At the r2SCAN level, K2NbF7 (space group P21/c, monoclinic) (remark: without LO-TO splitting) shows a highest phonon wavenumber at q = 0 (without LO–TO splitting) of 622 cm-1.